| Formula | Symmetry | Case | Theory | Remark | Result |
|---|---|---|---|---|---|
| Bi2In6Ni | P-62m, No. 189 | - | PET-OMat-S (machine-learned potential) | - | compression modulus 47 GPa |
| CoGeHf (112) surface | Pnma, No. 62 | - | r2SCAN | - | electron work function 4.33 eV |
| Mg5S4Se | R3m, No. 160 | - | HSE06 | - | enthalpy of formation -1.53 eV per atom |
| O6OsTiY | P312, No. 149 | - | HSE06 | - | volume 12.2 Å3/atom |
| C17H14N2O3 | P-1 | - | r2SCAN+rVV10 | - | conduction-band density-of-states effective mass 4.9 m₀; effective density of states in the conduction band at 300 K 2.8e+20 cm^-3; energy separation to the next conduction band 0.15 eV; hole eff. mass 7.8 m₀; density-of-states mass md* for holes 8.7 m₀; Nv at 300 K 6.4e+20 cm^-3 |
| BaIn4Pt4 | P42/nmc, No. 137 | - | r2SCAN | - | absolute value of eQV_zz/h at the indium nucleus 91.2 MHz; frequency of the uppermost In NQR line 14.9 MHz |
| C32H36N8O2Tl2 | P-1, No. 2 | - | r2SCAN+rVV10 shifted to the HSE06 gap | - | refractive index n (λ → ∞) 1.78; optical dielectric constant 3.18; n(589 nm) 1.82; double refraction at long wavelengths 0.183; refractive-index anisotropy at 589 nm 0.203; Abbe number 28 |
| α-OSn | P4/nmm, No. 129 | (Vac_Sn–Vac_Sn) defect complex | HSE06 | the host may rearrange around v_Sn–v_Sn(-2); v_Sn–v_Sn(-4) may not be converged | (-2/-4) level relative to the valence band maximum 0.31 eV; (-2/-4) level's depth below the conduction band minimum 0.30 eV |
| PRu2SiSr (100) surface | I4mm, No. 107 | slab thickness = 4.1 Å | HSE06 | - | mean density of states in a window of roughly ±0.2 eV centred on EF 0.426 states/eV per atom |
| Br12CaSn5 | C2/m, No. 12 | - | r2SCAN+rVV10 | - | average Bader volume of Ca 13.8 Å3; average Bader volume of Sn 23.6 Å3; average Bader volume of Br 38.9 Å3 |
| C4H5LiO2 | C2/c | - | r2SCAN+rVV10 | - | elastic constant C46 2.2 GPa |
| AcAgSSe | R-3m, No. 166 | - | r2SCAN+rVV10 | - | mn* parallel to the (001) plane 0.30 m₀; electron effective mass along the c axis 0.55 m₀ |